La₄Al₃ (space group R-3, #148) was studied in r²SCAN, where its conventional cell volume (hexagonal axes) equals 1200 Å³, its number of formula units Z equals 6 and its volume per atom equals 28.56 Å³.
rock-salt scandium monoselenide (space group Fm-3m, #225) was studied in PBE, where its conventional cell volume (8 atoms) equals 164.2 Å³ and its volume per atom equals 20.52 Å³.
LaRhPoO₆ (space group P312, #149) was studied in r²SCAN, where its cell volume (Z = 1) equals 130.3 Å³.
Y₁₂Ni₆Pb (space group Im-3, #204) was studied in r2SCAN+rVV10, where its cell volume V equals 915.0 Å³ and its number of formula units Z equals 2.
Fe6CoRh (space group P-4m2) was studied in MACE-MPA-0 (machine-learned potential), where its unit-cell volume equals 194.1 Å³, its number of formula units Z equals 2 and its volume per atom equals 12.13 Å³.
Within HSE06, Rb₂SeI₆ (space group Fm-3m, #225) is found to have a volume of the unit cell of 1546 Å³ and a number of atoms in the cell of 36.
CaNi₂B₂O₇ (space group R-3c, #167) was studied in PBE+U, where its unit cell volume (hexagonal axes, Z = 6) equals 1002 Å³.
B2 YMg (space group Pm-3m, #221) was studied in PBEsol, where its cell volume (2 atoms) equals 53.03 Å³.
Within MACE-MPA-0 (machine-learned potential), SrPbHf₂O₆ (space group Pmm2, #25) is found to have a unit cell volume (10 atoms) of 144.2 Å³.
Within PBE, RbBaInTe₃ (space group Cmcm, #63) is found to have a volume of the conventional unit cell of 1084 Å³ and a number of atoms in the cell of 24.
Within PBEsol, PtAg₂Cu₃ (space group P-6m2, #187) is found to have a volume of the conventional unit cell of 83.46 Å³ and a number of formula units Z of 1.
Tl₂VF₆ (space group I4/mmm, #139) was studied in r2SCAN+U, where its cell volume V (Z = 2) equals 310.0 Å³.
Y₅RuAg₄ (space group P4/mmm, #123) was studied in r²SCAN, where its cell volume equals 229.1 Å³, its number of atoms in the cell equals 10 and its volume per atom equals 22.91 Å³.
Within LDA, GaNF (space group C2/m, #12) is found to have a conventional cell volume of 194.4 Å³, a number of formula units Z of 4 and a volume per atom of 16.20 Å³.
Within r²SCAN, CsTl4Br3Cl2 (space group R-3m) is found to have a unit-cell volume (hexagonal axes) of 1124 Å³ and a number of atoms in the cell of 30.
sodium hydroxide (NaOH) (space group Pnma, #62) was studied in PBE, where its unit cell volume equals 152.0 Å³ and its number of atoms in the cell equals 12.
Within r2SCAN+rVV10, Ge₃Se₄ (space group C2/m, #12) is found to have a volume of the unit cell (14 atoms) of 316.5 Å³.
Hf₂Ti₂N₃ (space group Imm2, #44) was studied in PBEsol, where its volume of the conventional unit cell equals 166.4 Å³, its number of formula units Z equals 2 and its volume per atom equals 11.88 Å³.
Rb₂TeSe₂ (space group Cmc2₁, #36) was studied in PBEsol, where its unit cell volume (20 atoms) equals 664.0 Å³.
Within PET-OMat-S (machine-learned potential), Ir₁₂SnGe₃ (space group P-42m, #111) is found to have a conventional cell volume of 239.6 Å³ and a number of atoms in the cell of 16.
CsCu4S3 (space group P4/mmm) was studied in PET-OMat-S (machine-learned potential), where its unit cell volume (8 atoms) equals 152.7 Å³ and its volume per atom equals 19.08 Å³.
Within r²SCAN, CdIn₈ (space group I4/mmm, #139) is found to have a cell volume V (Z = 2) of 464.7 Å³ and a volume per atom of 25.82 Å³.
Within PBE, wurtzite AlSb (space group P63mc) is found to have a cell volume of 120.4 Å³ and a number of atoms in the cell of 4.
Within r2SCAN+rVV10, CsAlGeSe₄ (space group I-4, #82) is found to have a unit-cell volume (14 atoms) of 437.9 Å³ and a volume per atom of 31.28 Å³.
Within HSE06, MoIrCu₂Al₂ (space group Fmm2, #42) is found to have a cell volume V of 332.5 Å³, a number of formula units Z of 4 and a volume per atom of 13.85 Å³.
Within PET-MAD-S 1.6 (machine-learned potential), NaGaF₄ (space group R-3m, #166) is found to have a cell volume (hexagonal axes) of 199.7 Å³ and a number of formula units Z of 3.
CoCuSn₃ (space group P6₃mc, #186) was studied in r²SCAN, where its unit cell volume equals 193.2 Å³, its number of atoms in the cell equals 10 and its volume per atom equals 19.32 Å³.
Within PET-OMat-S (machine-learned potential), BaIn (space group I4/mmm, #139) is found to have a cell volume V of 613.9 Å³ and a number of atoms in the cell of 16.
Bi₆S₂Te₇ (space group C2/m, #12) was studied in rev-vdW-DF2, where its cell volume equals 990.6 Å³ and its number of formula units Z equals 2.
CsV3Sn3Sb2 (space group P3m1) was studied in r²SCAN, where its volume of the conventional unit cell equals 253.2 Å³ and its number of atoms in the cell equals 9.
Within PBE, NbOsB (space group Pmma) is found to have a unit-cell volume of 223.7 Å³ and a number of atoms in the cell of 18.
Within r²SCAN, WRe2C (space group P-6m2) is found to have a unit cell volume (4 atoms) of 50.88 Å³ and a volume per atom of 12.72 Å³.